Computed values

TaPtSe3Te (Cm) was studied in vdW-DF-cx, where its cell volume (12 atoms) equals 278.5 Å³ and its volume per atom equals 23.20 Å³.
paramelaconite (Cu4O3) was studied in optB88-vdW, where its cell volume equals 343.0 Å³ and its number of atoms in the cell equals 28.
Within r2SCAN, FeB2 (Pnma) is found to have a cell volume of 84.84 Å³ and a number of formula units Z of 4.
KH2PO3Se (Cm) was studied in PBEsol, where its cell volume (Z = 2) equals 235.9 Å³ and its volume per atom equals 14.74 Å³.
LuNbS2O2 (C2) was studied in r2SCAN, where its cell volume (Z = 4) equals 404.6 Å³ and its volume per atom equals 16.86 Å³.
Sn5Ge3 (P-43m) was studied in r2SCAN, where its cell volume equals 243.3 Å³, its number of atoms in the cell equals 8 and its volume per atom equals 30.42 Å³.
Si (P43212) was studied in LAK, where its cell volume (12 atoms) equals 224.4 Å³ and its volume per atom equals 18.70 Å³.
Bi2Si3S9 (P63/m) was studied in SevenNet-0+D3(BJ) (machine-learned potential), where its cell volume (28 atoms) equals 716.9 Å³.
Fe3Pd2 (I4/mmm) was studied in r2SCAN, where its cell volume (Z = 2) equals 134.4 Å³.
Within rev-vdW-DF2, PtSe4 (P2_1/c) is found to have a cell volume of 223.9 Å³ and a number of atoms in the cell of 10.
Tl6SeS2 (C2/m) was studied in r2SCAN+rVV10, where its cell volume (18 atoms) equals 550.4 Å³ and its volume per atom equals 30.58 Å³.
Within r2SCAN, Zn24Ga23SbO24N24 (Cm) is found to have a cell volume (192 atoms) of 2262 Å³.
Within r2SCAN, Ag2Cu2PCl (P4mm) (remark: doubtful: it relaxed to a cell whose proportions differ from the given one's by over 8%) is found to have a cell volume of 110.4 Å³ and a number of atoms in the cell of 6.
Ca2CoO3 (Immm) was studied in r2SCAN+rVV10, where its cell volume (12 atoms) equals 145.0 Å³.
Within HSE06, Y2O2Te (P-3m1) is found to have a cell volume of 94.08 Å³ and a number of formula units Z of 1.
Al2PSb (P1) was studied in PBEsol, where its cell volume equals 392.3 Å³ and its number of formula units Z equals 4.
Within PET-MAD-S 1.6 (machine-learned potential), Ca2PdIn (P4/mmm) is found to have a cell volume (4 atoms) of 98.89 Å³ and a volume per atom of 24.72 Å³.
Within r2SCAN, Zr5Ga4 (P6_3/mcm) is found to have a cell volume of 350.1 Å³, a number of atoms in the cell of 18 and a volume per atom of 19.45 Å³.
InMoO2 (R-3m) was studied in r2SCAN+U, where its cell volume (hexagonal axes, 24 atoms) equals 349.7 Å³.
Within r2SCAN, SmNiBi2 (P2_1/m) is found to have a cell volume (Z = 2) of 198.4 Å³.
Within SevenNet-l3i5 (machine-learned potential), Au2CuAl (I-4m2) is found to have a cell volume of 126.4 Å³ and a number of atoms in the cell of 8.
YNpO4(OH)2 (P-1) was studied in r2SCAN, where its cell volume equals 124.1 Å³ and its number of formula units Z equals 1.
Within PBEsol, Ba4SbO6 (R-3c) is found to have a cell volume (hexagonal axes, 66 atoms) of 1196 Å³ and a volume per atom of 18.12 Å³.
CaSn2Br6 (R-3m) was studied in rVV10, where its cell volume (hexagonal axes) equals 907.0 Å³ and its number of formula units Z equals 3.
NiTcO3 (R3c) was studied in r2SCAN+U, where its cell volume (hexagonal axes) equals 313.2 Å³ and its number of atoms in the cell equals 30.
Within HSE06, La2InO2 (I4/mmm) is found to have a cell volume (Z = 2) of 247.5 Å³.
Within LDA, zinc-blende CdS is found to have a cell volume of 189.2 Å³ and a number of atoms in the cell of 8.
Within r2SCAN+D3(BJ), La6Sb3Se2S (C2/m) is found to have a cell volume (Z = 2) of 746.4 Å³ and a volume per atom of 31.10 Å³.
Within r2SCAN, Sc4SbP2 (Cmcm) is found to have a cell volume (Z = 4) of 599.5 Å³ and a volume per atom of 21.41 Å³.
Within HSE06, LiSr2AgO4 (P4/mmm) is found to have a cell volume (8 atoms) of 110.5 Å³.
Within r2SCAN, HgZn3SSe3 (Cm) is found to have a cell volume of 374.3 Å³ and a number of atoms in the cell of 16.
Within r2SCAN, Ga2Al5P4Sb3 (R3m) is found to have a cell volume (hexagonal axes, 42 atoms) of 1009 Å³.